First-principles data

With Boltzmann equation in PET-MAD, on a structure that the potential relaxed and DFT didn't, we obtain for In₂SnTe (space group I-42d) (temperature: 300, grain: 20) an average fractional linewidth Γ/ω at T = 300 K from the phonon BTE with an ML potential of 1.37 %, an off-diagonal share of the lattice thermal conductivity at 300 K in an MLIP-based BTE calculation of 1.63 %, a relative contribution of four-phonon processes to the scattering of heat-carrying modes at 300 K, from the Boltzmann transport equation with a machine-learned potential of 16.2 % and a MLIP-BTE mean free path Λ_50 at 50% thermal conductivity accumulation at 300 K of 139.7 nm.